DFT results

When orthorhombic Sc6Cu2Au intermetallic in #71 is calculated with r²SCAN, the E_hull is 51 meV per atom, the atomisation energy per atom is 4.25 eV per atom, the electronic density of states at the Fermi level N(EF) is 0.79 per eV per atom, the γ_band is 16.65 mJ/(mol K²), the D_calc is 5.44 g/cm3 and the ΔHf (incl. SOC) is -0.336 eV per atom. When orthorhombic DyAsS in #62 is calculated with r²SCAN, the E_hull is 0.0 meV per atom, the electronic density of states at the Fermi level N(EF) is 0.006 per eV per atom, the γ_band is 0.042 mJ/(mol K²) and the D_calc is 7.22 g/cm3.